{"compound": "monoclinic SrNi₃Zn₉", "space_group": "C2/m, No. 12", "method": "DFT-r2SCAN", "Ni 3d electron count per atom (filled states)": 9.1, "normalized first moment of the occupied Ni 3d projected density of states about E_F [eV]": -1.79, "Zn 3d electron count per atom (filled states)": 10, "normalized first moment of the occupied Zn 3d projected density of states about E_F [eV]": -7.57}
{"compound": "monoclinic KSeO₂H", "space_group": "P2₁/m, No. 11", "method": "DFT-PBEsol", "elastic Debye temperature θ_D [K]": 242.5}
{"compound": "tetragonal Ba₄BiP", "space_group": "P4/mmm, No. 123", "method": "r2SCAN+rVV10", "color coordinate L*": 59, "color coordinate a*": 1, "CIE 1976 b* coordinate": -9, "C* (CIELAB color)": 9}
{"compound": "hexagonal MoTe₂", "space_group": "P6̄m2, No. 187", "system": "molybdenum on the tellurium site, 2g site at (0, 0, 0.24), under growth conditions most favorable to the defect", "method": "r2SCAN+rVV10 with HSE06 band edges", "remark": "further charges may be stable", "energy of formation for net charge +2 with the electron chemical potential at the VBM [eV]": 3.44, "energy of formation for net charge +1 with the electron chemical potential at the VBM [eV]": 3.83, "energy of formation for net charge 0 with the electron chemical potential at the VBM [eV]": 4.19, "energy of formation for net charge -1 with the electron chemical potential at the VBM [eV]": 4.99, "energy of formation for net charge -2 with the electron chemical potential at the VBM [eV]": 6.40}
{"compound": "tetragonal Cu₃AsTe₄", "space_group": "I4̄2m, No. 121", "method": "r2SCAN+rVV10", "remark": "metallic, and in good metals electrons carry most of the heat", "Pugh ratio (K/G)": 2.72, "longitudinal sound velocity v_L [km/s]": 3.81, "shear sound velocity [km/s]": 1.89, "average sound velocity [km/s]": 2.12, "Debye temperature [K]": 213, "minimum phonon thermal conductivity [W m⁻¹ K⁻¹]": 0.48}
{"compound": "tetragonal TaRu(101) on top of cubic tantalum nitride (100)", "method": "r2SCAN+rVV10", "ideal work of separation (W_sep) [J m⁻²]": 4.04, "shortest distance across the interface [Å]": 2.13, "junction contact potential [eV]": 1.46}
{"compound": "CrNi2Pt", "space_group": "P4/mmm", "method": "DFT-r2SCAN", "worst-axis resistivity scaling figure of merit ρ_0 × λ [×10⁻¹⁶ Ω m²]": 9.07, "spin polarization of the current [%]": 61}
{"compound": "LaCu2Al2", "space_group": "I4/mmm", "method": "DFT-r2SCAN", "plasma frequency ω_p [eV]": 5.12, "square root of the mean-square Fermi velocity [×10⁵ m/s]": 5.78, "λ × ρ_0 [×10⁻¹⁶ Ω m²]": 11.7, "ħω_p,min [eV]": 5.08, "largest principal plasma frequency [eV]": 5.19, "product of resistivity and electron mean free path along the most favourable axis [×10⁻¹⁶ Ω m²]": 11.5}